Computed values

At the PET-MAD, in a cluster expansion on structures that the potential relaxed and DFT didn't level, chalcopyrite BeSnAs2 (pair: Be Sn) shows an order–disorder transition temperature from an MLIP-based cluster expansion of 1680 K, an onset temperature of the fully disordered phase (ML-potential cluster expansion) of 1710 K, an antisite concentration at 1000 K from a cluster expansion fitted to a machine-learned potential of 0.0 % and an ordering energy ΔE_ord (CE trained on ML potential energies) of 88 meV/atom.